First-principles data

PtTe2 contact to AlGaAs2 (110) by r²SCAN with HSE06 band edges (remark: this method failed its lab check) -> n-SBH 0.73 eV, p-SBH 1.01 eV
Ta (110) contact to SrGa4O7 (110), fit 2 by r²SCAN+rVV10 with HSE06 band edges (remark: this method failed a lab check: a barrier's change between two metals on one substrate) -> n-SBH 0.173 eV, p-SBH 4.20 eV
a-Hf0.9Nd0.1O1.95–4H-SiC interface by r²SCAN with hybrid band edges (remark: a learned potential made the glass; this method failed a lab check: barrier for electrons; 4f levels left out) -> CBO (barrier for electrons) 0.844 eV
P63/mmc La(0001) on R-3 SbI3(0001) by r²SCAN+rVV10 with HSE06 band edges (remark: this method failed a lab check: a barrier's change between two metals on one substrate) -> n-SBH 0.217 eV, p-SBH 1.97 eV
RhGe on β-Ga2O3(100) by r²SCAN with HSE06 band edges (remark: this method failed its lab check) -> n-SBH 0.50 eV, p-SBH 3.69 eV
ScSb on α-Ga2O3(0001) by r²SCAN with HSE06 band edges (remark: this method failed its lab check) -> n-SBH 0.04 eV, p-SBH 4.58 eV
Pt (100) contact to SrTiO3 (100), fit 4 by r²SCAN+rVV10 with HSE06 band edges (remark: this method failed a lab check: a barrier's change between two metals on one substrate) -> n-SBH 0.883 eV, p-SBH 2.45 eV [experiment: Pt on SrTiO3: Schottky barrier for electrons 0.6 eV (n-type, in air)]
Os (0001)/Ti-terminated PbTiO3 (100) by r²SCAN+rVV10 with HSE06 band edges -> n-SBH 0.62 eV
Ru2P contact to Si (111) by r²SCAN with HSE06 band edges (remark: this method failed its lab check) -> n-SBH 0.40 eV, p-SBH 0.71 eV
Hf5Si3 contact to Si (110), with interfacial Te by r²SCAN with HSE06 band edges (remark: this method failed its lab check) -> n-SBH 0.17 eV, p-SBH 0.94 eV
IrO2 (100) contact to cubic GaN (110) by r²SCAN+rVV10 with HSE06 band edges (remark: this method failed a lab check: a barrier's change between two metals on one substrate) -> n-SBH 1.48 eV, p-SBH 1.52 eV
WGe2 contact to Ge (111) by r²SCAN with HSE06 band edges -> n-SBH 0.64 eV, p-SBH 0.01 eV